DFT results

* SnO(001)/orthorhombic perovskite BaTiO3(010) junction: r2SCAN+rVV10 work of separation 0.371 J/m², shortest distance across 3.25 Å, interface dipole 0.239 eV
* Cs2PtCl2Br2 (Pmm2, orthorhombic), -3% equibiaxial strain in (001), other strain components zero: PET-OMAD-S (machine-learned potential) lowest optical phonon at the zone centre (negative if imaginary) 52.59 cm⁻¹
* Tl2CuMgCl5 (Cmc2_1, orthorhombic): r2SCAN+rVV10 energy above hull 32 meV/atom, cohesive energy 3.32 eV/atom, density 4.99 g/cm³, formation energy with spin-orbit coupling -1.372 eV/atom
* SnNbS2 (P-6m2, hexagonal): r²SCAN states at the Fermi level 0.25 per eV per atom
* Cu2CdGeTe2Se2 (C2, monoclinic), (11-1) face, Ge termination above CdTeSe, from the bulk band edges: HSE surface ionization energy 5.36 eV
* LaZrCu2 (P4/mmm, tetragonal): r²SCAN mean Bader basin volume (La) 24.2 Å³, mean Bader basin volume (Zr) 15.7 Å³, mean Bader basin volume (Cu) 20.9 Å³
* KBr(100)/hexagonal CdSe(11-20) junction: r2SCAN+rVV10 work of separation 0.201 J/m², shortest distance across 2.83 Å, interface dipole -0.794 eV
* C10H8MnN6O4S2 (P-1, triclinic): r2SCAN+rVV10 Neel temperature 46 K, mean field temperature 115 K, Curie Weiss temperature -115 K, magnon bandwidth 12 meV
* Rb2PuTa2O7 (I4/mmm, tetragonal): r2SCAN+U plasma frequency 2.03 eV, rms Fermi velocity 2.50 ×10⁵ m/s, resistivity times mean free path 49.9 ×10⁻¹⁶ Ω m², lowest plasma frequency 0.02 eV, highest plasma frequency 2.48 eV, resistivity times mean free path along best axis 33.2 ×10⁻¹⁶ Ω m²
* ErFeC (P4_2/mmc, tetragonal): r²SCAN shear modulus 65 GPa, Young's modulus 166 GPa
* MgGa2MoS6 (C2/c, monoclinic): r²SCAN largest atomic moment 1.30 μB, magnetisation 0.00 T, lead of parallel spins over the best other order -17.3 meV per magnetic atom
* K3InF4 (Pmn21): r²SCAN electron mass (along b) 0.53 m_e, electron mass (along c) 1.9 m_e, electron mass (along a) 4.6 m_e
* Ti3ZnC (Pm-3m, cubic): r²SCAN phonon energy below which half of the resistivity at 77 K lies 18 meV
* AgInTe2 (I-42m, tetragonal), (110) plane strained biaxially by -0.5%: r²SCAN lowest optical phonon at the zone centre (negative if imaginary) 32.71 cm⁻¹, mean electronic relative permittivity 7.777, long-wavelength refractive index (mean over directions) 2.789; vs lab value: unstrained AgInTe2 (I-42d): electronic permittivity = 6.48 (300 K, E perpendicular to [111]); unstrained AgInTe2 (chalcopyrite, I-42d): refractive index = 3.4
* La2PtP2 (P63/mmc): HSE calculated band gap 0.00 eV
* NaNpO3 (Cc), 237Np Mössbauer spectrum: r²SCAN isomer shift against NpAl2 (Np) -35 mm/s
* AgCd2AlTe4 (I-42m, tetragonal): strained cells' stresses (r2SCAN+rVV10) longitudinal modulus, as AMSET was given it 66 GPa
* Cs2MnPdBr6 (Fm-3m): r2SCAN+U+rVV10 energy above hull 45 meV/atom, density 5.01 g/cm³
* Sr2GeSe4(100)/HoNiSb(110) junction: r2SCAN+rVV10 with HSE06 band edges (remark: 4f levels left out) valence offset (film less substrate) -1.90 eV, conduction offset (film less substrate) 0.32 eV
* Hf2IrSi2 (Immm, orthorhombic): r²SCAN density of states within about 0.2 eV of the Fermi level 0.500 states/eV per atom
* Pd2SnSb (Pbcm, orthorhombic): r²SCAN nearest neighbours (Pd–Sb) 2.72 Å, nearest neighbours (Pd–Sn) 2.73 Å
* Ba2YPuO6 (C2/m, monoclinic): r²SCAN volume 16.3 Å³ per atom
* KThO(AsO4) (C2/c, monoclinic): r²SCAN electron mass (at 2° from the normal to the bc plane) 0.50 m_e, electron mass (along b) 0.52 m_e, electron mass (at 2° from c) 0.63 m_e
* AgP2 (C2/m, monoclinic): r²SCAN reflectance (450 nm) 49 %, reflectance (550 nm) 48 %, reflectance (633 nm) 47 %, reflectance (650 nm) 47 %